[Boltzmann equation in PET-OMat, on a structure that the potential relaxed and DFT didn't] Fe4Ta2O9 (P-3c1), temperature: 300, grain: 50: κl,avg (grain size 50 nm, 300 K, MLIP-BTE) = 2.47 W m-1 K-1
[r2SCAN+U+rVV10] CsKMoBr6 (P312, trigonal): Vzz at the Br nucleus = 28.3 ×10²¹ V/m², bromine electric field gradient (EFG) asymmetry parameter = 0.23, magnitude of CQ(Br) = 211 MHz, max. NQR freq. (Br) = 106 MHz